First-principles data

With r2SCAN meta-GGA, we obtain for trigonal ZrNiTe2 (space group No. 156) a unit cell volume (Z = 1) of 107.8 Å³.
With r2SCAN meta-GGA, we obtain for orthorhombic TiRa2O4 (space group No. 33) a volume of the unit cell of 529.8 Å³ and a number of atoms in the cell of 28.
With r2SCAN meta-GGA, we obtain for NaLiTe (space group P63mc) a unit cell volume (Z = 2) of 144.7 Å³ and a volume per atom of 24.12 Å³.
With SevenNet-0 (machine-learned potential), we obtain for monoclinic Ge2Si3 (space group No. 12) a unit-cell volume of 431.3 Å³ and a number of atoms in the cell of 20.
With DFT (PBEsol), we obtain for orthorhombic Al3GaSb4 (space group No. 25) a conventional cell volume of 222.2 Å³, a number of formula units Z of 1 and a volume per atom of 27.77 Å³.
Calculations on monoclinic Nb2ZrHfO8 (space group No. 6) with DFT (PBE) yield a conventional cell volume of 150.2 Å³ and a number of formula units Z of 1.
With DFT (PBEsol), we obtain for rock salt indium arsenide (space group No. 225) a conventional cell volume of 180.0 Å³ and a number of atoms in the cell of 8.
With DFT (PBEsol), we obtain for tetragonal CuNaSe (space group No. 129) a volume of the conventional unit cell (Z = 2) of 110.1 Å³ and a volume per atom of 18.35 Å³.
With r2SCAN meta-GGA, we obtain for hexagonal Zn2BeSTe2 (space group No. 186) a volume of the conventional unit cell of 282.5 Å³, a number of atoms in the cell of 12 and a volume per atom of 23.54 Å³.
With DFT (PBE), we obtain for orthorhombic HgCs2Te2 (space group No. 72) a unit-cell volume (Z = 4) of 962.2 Å³.
Calculations on Co2SnGe2 (space group P-3m1) with vdW-DF-cx yield a conventional cell volume (Z = 1) of 75.59 Å³.
With DFT (PBEsol), we obtain for rhombohedral Hf3Sc5N8 (space group No. 166) a conventional cell volume (hexagonal axes) of 538.1 Å³ and a number of atoms in the cell of 48.
Calculations on orthorhombic Al3Ga2P4As (space group No. 44) with SevenNet-0 (machine-learned potential) yield a unit-cell volume of 426.9 Å³ and a number of formula units Z of 2.
Calculations on rhombohedral Sn3Ge3P8 (space group No. 166) with MACE-MPA-0 (machine-learned potential) yield a cell volume (hexagonal axes, 42 atoms) of 924.4 Å³ and a volume per atom of 22.01 Å³.
With revPBE, we obtain for Be2SiO4 (space group R-3) a unit-cell volume (hexagonal axes, 126 atoms) of 1160 Å³.
Calculations on rhombohedral Ag4Mg2ScLa (space group No. 166) with r2SCAN meta-GGA yield a unit-cell volume (hexagonal axes, Z = 3) of 516.2 Å³ and a volume per atom of 21.51 Å³.
With r2SCAN meta-GGA, we obtain for monoclinic HgGd2Na2O5 (space group No. 11) a cell volume V of 300.6 Å³ and a number of atoms in the cell of 20.
With r2SCAN+rVV10, we obtain for AgCuPdSn (space group Pmmm) a unit cell volume (Z = 1) of 63.92 Å³.
Calculations on monoclinic Cd5MgHg2Te8 (space group No. 6) with r2SCAN meta-GGA yield a cell volume V of 562.2 Å³, a number of formula units Z of 1 and a volume per atom of 35.14 Å³.
Calculations on hexagonal Tl4Cd5Cs (space group No. 183) with r2SCAN meta-GGA yield a cell volume V (Z = 1) of 317.3 Å³ and a volume per atom of 31.73 Å³.
With HSE12s, we obtain for monoclinic In2IrSr2 (space group No. 12) a cell volume V of 581.9 Å³, a number of formula units Z of 4 and a volume per atom of 29.10 Å³.
Calculations on rhombohedral CdPb4STe4 (space group No. 160) with SOGGA yield a unit-cell volume (hexagonal axes, Z = 3) of 896.7 Å³.
Calculations on hexagonal Co4MoTi (space group No. 187) with EAM (force field) yield a conventional cell volume of 156.7 Å³, a number of formula units Z of 2 and a volume per atom of 13.06 Å³.
With r2SCAN meta-GGA, we obtain for orthorhombic ScSO (space group No. 64) a cell volume (24 atoms) of 337.6 Å³ and a volume per atom of 14.07 Å³.